We ran MS1 on trigonal PdAuPtSn2 in P3m1 and found that its volume of the conventional unit cell is 95.59 Å³ and its number of formula units Z is 1. When Na4WO5 in P-1 is calculated with DFT-r2SCAN, the cell volume V is 236.6 Å³ and the number of formula units Z is 2. When triclinic PdRu(SO4)3 in P-1 is calculated with DFT-r2SCAN, the conventional cell volume (Z = 2) is 446.1 Å³. When La2MnIr4As3 in P-4m2 is calculated with SevenNet-l3i5 (machine-learned potential) (remark: not the ground state), the conventional cell volume is 189.2 Å³, the number of atoms in the cell is 10 and the volume per atom is 18.92 Å³. We ran PET-MAD-S 1.6 (machine-learned potential) on tetragonal TlInSeI6 in I-4 and found that its unit cell volume is 694.4 Å³ and its number of atoms in the cell is 18. When rhombohedral Pb3ZnSe2Te2 in R3m is calculated with OFR2, the volume of the conventional unit cell (hexagonal axes) is 685.3 Å³ and the number of atoms in the cell is 24. When rhombohedral Sn3Ge2Pb9 in R3m is calculated with PET-OMat-S (machine-learned potential), the unit cell volume (hexagonal axes) is 1641 Å³, the number of atoms in the cell is 42 and the volume per atom is 39.07 Å³. When tetragonal RuIr2Co in I4/mmm is calculated with MACE-MPA-0 (machine-learned potential), the conventional cell volume is 108.2 Å³ and the number of atoms in the cell is 8. We ran DFT-PBEsol on ZnGePSb in Cc and found that its conventional cell volume (Z = 4) is 375.7 Å³ and its volume per atom is 23.48 Å³. When Fe2Ga3 in P-3m1 is calculated with DFT-r2SCAN, the unit-cell volume is 73.55 Å³ and the number of formula units Z is 1. When rhombohedral (H3O)CoF3 in R3c is calculated with DFT-r2SCAN, the volume of the unit cell (hexagonal axes, Z = 6) is 392.6 Å³. When orthorhombic Hg2Br3I in Pmm2 is calculated with HSE06+D3(BJ), the unit-cell volume is 201.7 Å³ and the number of formula units Z is 1. When orthorhombic KAgPu2S4 in Cmcm is calculated with DFT-r2SCAN, the volume of the conventional unit cell is 807.7 Å³ and the number of atoms in the cell is 32. We ran DFT-PBE on Na4SeSO8 in F222 and found that its volume of the conventional unit cell is 780.2 Å³, its number of formula units Z is 4 and its volume per atom is 13.93 Å³. We ran DFT-r2SCAN on tetragonal Fe4RuAl5 in P4/mmm and found that its unit cell volume (Z = 1) is 127.1 Å³ and its volume per atom is 12.71 Å³. When Cs2CaF4 in I4/mmm is calculated with vdW-DF3-opt2, the cell volume (14 atoms) is 296.5 Å³. We ran r2SCAN+rVV10 on Zr3S4 in Cmmm and found that its unit-cell volume (Z = 2) is 272.7 Å³. We ran r2SCAN-L on orthorhombic TaMoAu2 in Cmmm and found that its unit cell volume (8 atoms) is 136.2 Å³ and its volume per atom is 17.02 Å³. When cubic ordered Mg0.75Cd1.25C in P-43m is calculated with DFT (LDA), the volume of the conventional unit cell is 174.1 Å³ and the number of atoms in the cell is 12. When BaAuSi3 in I4mm is calculated with WC, the conventional cell volume (Z = 2) is 202.9 Å³ and the volume per atom is 20.29 Å³. When SrLa2F8 in C2/m is calculated with vdW-DF-cx, the volume of the unit cell (Z = 2) is 332.3 Å³. We ran DFT-r2SCAN on cubic gold(I) sulfide (Au2S) in Pn-3m and found that its conventional cell volume is 146.9 Å³ and its number of atoms in the cell is 6. We ran DFT-r2SCAN on rhombohedral InGa6P4As3 in R3m and found that its unit cell volume (hexagonal axes, Z = 3) is 926.9 Å³. We ran DFT-r2SCAN on cubic HfTaIr6 in Fm-3m and found that its volume of the unit cell is 482.6 Å³ and its number of atoms in the cell is 32.